Simulation summary

Cr3 Fe1 N4 (space group P4/mmm, tetragonal) by DFT-r2SCAN => magnetic moment 0.00 μB per formula unit
Mn6 Sm1 Sn6 (space group P6/mmm, hexagonal) by DFT-r2SCAN (remark: 4f moments left out; the magnetic order is undecided) => magnetic moment 21.36 μB per formula unit